PW91 predicts that Co7LiO8 [R-3m, #166] (remark: another spin order may be lower) has a net magnetic moment of 2.99 μB per formula unit. r2SCAN gives Th3Y [R-3m, #166] a total spin moment per formula unit of 0.00 μB. r²SCAN+rVV10 predicts that ZnAl4TcS8 [R-3m] has a magnetic moment of 1.00 μB/formula unit. r²SCAN+rVV10 gives marcasite-type RuSb2 a total magnetic moment per formula unit of 0.00 μ_B. WC gives CsNiCl3 [R-3m] (remark: another spin order may be lower) a magnetic moment of 2.00 μB per formula unit. r²SCANh predicts that CuLi3O2 [Cmme, #67] has a total spin moment of 0.00 μB/formula unit. r2SCAN predicts that Nb3Ba4F20 [Cc, #9] (remark: the magnetic order is undecided) has a magnetic moment of 3.00 μB per formula unit. rev-vdW-DF2 gives InOI [Pmmn, #59] a net magnetic moment of 0.00 μB per formula unit. HSE03 gives Pd5Mn4 [I4/mmm, #139] (remark: not the ground state) a total magnetic moment of 18.71 μB per formula unit. r²SCAN+rVV10 predicts that VSnTe4 [P2/m] (remark: another spin order may be lower) has a net magnetic moment of 1.33 μB per formula unit. r2SCAN predicts that cubic LaOF [F-43m, #216] has a net moment of 0.00 μB/formula unit. r2SCAN gives Tl2LiCsO4 [P2/m, #10] a magnetic moment of 0.00 μB/formula unit. r²SCAN+rVV10 predicts that CaCo3ZnAl [P2/m] (remark: another spin order may be lower) has a magnetic moment per formula unit of 3.96 μB. r2SCAN predicts that Ti3ZrO8 [C222, #21] has a magnetic moment per formula unit of 0.00 μB. r2SCAN predicts that Hg2BaNa5 [Immm, #71] has a net magnetic moment of 0.00 μB per formula unit. r2SCAN predicts that FeNi3 [I4/mmm] has a magnetic moment of 5.08 μB/formula unit. rSCAN gives CoMn2Ge [F-43m, #216] (remark: doubtful: the run may have ended in a false, metastable or unconverged electronic or spin state) a total magnetic moment per formula unit of 8.91 μB. r²SCAN+rVV10 predicts that CuLiI2 [P3m1, #156] has a net magnetic moment of 0.00 μB per formula unit. r²SCAN+rVV10 predicts that orthorhombic WF6 has a net moment of 0.00 μB/formula unit. r²SCANh predicts that NiK2P2 [Cmcm, #63] has a total spin moment per formula unit of 0.00 μB. r²SCAN+rVV10 gives UBi4Ca4O13 [P4/m, #83] a total spin moment per formula unit of 0.00 μB. r2SCAN predicts that NiSnGe [R-3m] has a net moment of 0.00 μB/formula unit. r2SCAN predicts that Ir3MgB2 [I-4m2, #119] has a magnetic moment per formula unit of 0.00 μB. r²SCAN+D3 gives thiospinel Cr2ZnS4 (remark: D3 may have made this false) a total magnetic moment of 6.00 μB per formula unit. HSE06 gives Au2GdSi2 [I4/mmm, #139] (remark: other calculations of this phase find no net moment) a net magnetic moment of 7.10 μB/formula unit. PBE gives Ti2BeO4 [Fd-3m, #227] a total magnetic moment of 0.00 μB per formula unit. r²SCAN+rVV10 gives Na2SbAsSe4 [P-1, #2] a total spin moment of 0.00 μB/formula unit. rev-vdW-DF2 gives Bi2LaTe [Cmcm, #63] a net moment of 0.00 μB/formula unit. r²SCAN+U predicts that Mn3O4 [I41/amd] has a total spin moment of 0.00 μB per formula unit. r2SCAN predicts that FePd6Au [P4/mmm] has a total magnetic moment of 5.14 μB per formula unit. HSE06 predicts that ZnEuSi [P63/mmc, #194] has a magnetic moment of 7.02 μB per formula unit. vdW-DF predicts that VSb3Se8 [R-3m] has a net moment of 1.56 μB/formula unit.